Simulation summary

Crystal & Symmetry & Case & Theory & Remark & Result \\
\hline
Hf2Zr2C3S & Cmmm & 1 + 1 superlattice & SevenNet-0 (machine-learned potential) & - & compression modulus 233 GPa \\
Ta8AlGaGe2 & No. 89 & +2.4% equibiaxial strain in (001), other strain components zero & PET-OMAD-S (machine-learned potential) & - & wavenumber of the lowest-lying optical phonon at the Brillouin zone centre (negative if imaginary) 82.69 cm^-1 \\
Hf6Ge2B & No. 189 & - & r2SCAN meta-GGA & - & bare Drude plasma energy 3.21 eV; smallest eigenvalue of the unscreened plasma frequency tensor 2.18 eV; energy of the lowest-lying plasmon 18.55 eV; solar-weighted absorptance of an optically thick sample 47 %; fraction of daylight transmitted by a 10-nm-thick film 19 %; spectral width of the indefinite-permittivity range 0.00 eV \\
zinc-blende InP & - & W_{In} & DD-RSH-CAM & - & charge-state transition level (+/0) referenced to the VBM 1.26 eV; charge-state transition level (+/0) under the CBM 0.20 eV \\
Cd3ZnO4 & No. 31 & - & r2SCAN meta-GGA & - & mean vibrational wavenumber of the Cd sublattice 120 cm^-1; mean vibrational wavenumber of the Zn sublattice 181 cm^-1; mean vibrational wavenumber of the O sublattice 404 cm^-1 \\
α-KHoW2O8 & - & - & r2SCAN meta-GGA & 4f levels left out & distance to the convex hull 0.0 meV per atom; ρ_calc 7.43 g cm⁻³; ΔE_f with SOC -2.771 eV atom⁻¹ \\
SrWO4 & No. 125 & Vac_{O} & r2SCAN with HSE06 band edges & - & spectral width of the emission at T = 300 K (h⁺ capture, initial q = +1) 0.72 eV \\
Pd2Cd5Au & No. 65 & - & vdW-DF3-opt1 & - & enthalpy of formation -0.25 eV atom⁻¹ \\
NH4VO3 & Pbcm & - & r2SCAN+rVV10 & - & effective hole mass parallel to a 1.9 m_0; effective mass of holes in the b direction 4.2 m_0; m_h* (∥ c) 19 m_0 \\
GdV(PO4)2 & No. 5 & calculated at 300 K & r2SCAN+U & - & phonon frequency below which 50% of the heat is carried for a grain size of 100 nm 82 cm^-1; phonon frequency below which 90% of the heat is carried for a grain size of 100 nm 367 cm^-1 \\
HfNb3Ta4Ge4 & No. 38 & - & HSE06 hybrid DFT & - & enthalpy of formation -0.50 eV atom⁻¹ \\
MoP(10-10) (P-6m2) contact to FeF2(001) (P4_2/mnm) & - & - & r2SCAN+rVV10 with HSE06 band edges & this method failed a lab check: a barrier's change between two metals on one substrate & n-type Schottky barrier 2.12 eV; p-type Schottky barrier 1.59 eV \\